According to DFT (r2SCAN), Mg₂GaVN₄ in Pmn2₁ has a ΔHf of -1.0 eV atom⁻¹.
According to DFT (r2SCAN), a Ti₆Ni₂N(1 0 0) slab in C2/m (film thickness 15.1 Å) has a mean nearest-neighbour distance of 2.225 angstrom, a height difference between the highest and lowest nuclei in the film of 15.34 angstrom and a shortest interatomic distance of 2.041 angstrom.